Calculated properties

At the r2SCAN+rVV10 level, Ba2HOBr [P3m1] (at 600 K) shows a lattice thermal conductivity (a) of 2.1 W/(m K), a lattice thermal conductivity (b) of 2.1 W/(m K) and a lattice thermal conductivity (c) of 1.5 W/(m K). At the r2SCAN level, MoTe2O7 [#14] (evaluated at temperature T = 300 K) shows a lattice thermal conductivity (a) of 1.6 W/(m K), a lattice thermal conductivity (b) of 1.3 W/(m K) and a lattice thermal conductivity (c) of 1.7 W/(m K). According to r2SCAN, YAgCr2O8 [I-4] (at 600 K) has a lattice thermal conductivity of 1.4 W/(m K), an isotopically pure lattice thermal conductivity of 1.4 W/(m K), a lattice thermal conductivity in 100 nm grains of 1.4 W/(m K), a lattice thermal diffusivity of 0.46 mm²/s, an isochoric heat capacity of 3.13 MJ/(m³ K) and a heat capacity weighted anharmonic linewidth percent of frequency of 5.8. According to r2SCAN, CuScZrSe4 [#74] (evaluated at temperature T = 300 K) has a lattice thermal conductivity of 3.8 W/(m K), an isotopically pure lattice thermal conductivity of 3.9 W/(m K), a lattice thermal conductivity in 100 nm grains of 2.2 W/(m K), a lattice thermal diffusivity of 2.3 mm²/s, an isochoric heat capacity of 1.69 MJ/(m³ K) and a heat capacity weighted anharmonic linewidth percent of frequency of 2.4. According to r2SCAN+U, HfVSi2O7 [C2] (at 300 K) has a lattice thermal conductivity of 7.4 W/(m K), an isotopically pure lattice thermal conductivity of 7.4 W/(m K), a lattice thermal conductivity in 100 nm grains of 4.3 W/(m K), a lattice thermal diffusivity of 3.1 mm²/s, an isochoric heat capacity of 2.39 MJ/(m³ K) and a heat capacity weighted anharmonic linewidth percent of frequency of 1.8. According to r2SCAN, Ba7Sn(BO3)6 [#148] (evaluated at temperature T = 300 K) has a lattice thermal conductivity (a) of 1.2 W/(m K), a lattice thermal conductivity (b) of 1.2 W/(m K) and a lattice thermal conductivity (c) of 1.3 W/(m K). At the r2SCAN level, Rb2YPuO6 [#225] (evaluated at temperature T = 300 K) shows a lattice thermal conductivity of 6.8 W/(m K), an isotopically pure lattice thermal conductivity of 6.8 W/(m K), a lattice thermal conductivity in 100 nm grains of 4.9 W/(m K), a lattice thermal diffusivity of 3.0 mm²/s, an isochoric heat capacity of 2.24 MJ/(m³ K) and a heat capacity weighted anharmonic linewidth percent of frequency of 1.6. At the r2SCAN level, Ga(SO4)F [C2/c] (at 300 K) shows a lattice thermal conductivity (a) of 6.7 W/(m K), a lattice thermal conductivity (b) of 2.7 W/(m K) and a lattice thermal conductivity (c) of 5.5 W/(m K). At the r2SCAN level, Cr3Si-type Nb3Rh (evaluated at temperature T = 600 K) (remark: metallic, and in good metals electrons carry most of the heat; by r2SCAN, their part is 23 W/(m K) at 300 K; the lattice part leaves out scattering by electrons, so may be too high) shows a lattice thermal conductivity of 17 W/(m K), an isotopically pure lattice thermal conductivity of 17 W/(m K), a lattice thermal conductivity in 100 nm grains of 12 W/(m K), a lattice thermal diffusivity of 7.0 mm²/s, an isochoric heat capacity of 2.39 MJ/(m³ K) and a heat capacity weighted anharmonic linewidth percent of frequency of 0.52. According to r2SCAN, LuSF [#166] (evaluated at temperature T = 600 K) has a lattice thermal conductivity (a) of 2.7 W/(m K), a lattice thermal conductivity (b) of 2.7 W/(m K) and a lattice thermal conductivity (c) of 2.8 W/(m K). At the r2SCAN level, Ca2CuF6 [#64] (evaluated at temperature T = 300 K) shows a lattice thermal conductivity of 3.6 W/(m K), an isotopically pure lattice thermal conductivity of 3.6 W/(m K), a lattice thermal conductivity in 100 nm grains of 2.8 W/(m K), a lattice thermal diffusivity of 1.3 mm²/s, an isochoric heat capacity of 2.78 MJ/(m³ K) and a heat capacity weighted anharmonic linewidth percent of frequency of 3.5. According to r2SCAN+U, SrZnNi(PO4)2 [P-1] (at 600 K) has a lattice thermal conductivity of 1.6 W/(m K), an isotopically pure lattice thermal conductivity of 1.6 W/(m K), a lattice thermal conductivity in 100 nm grains of 1.4 W/(m K), a lattice thermal diffusivity of 0.52 mm²/s, an isochoric heat capacity of 3.09 MJ/(m³ K) and a heat capacity weighted anharmonic linewidth percent of frequency of 5.4.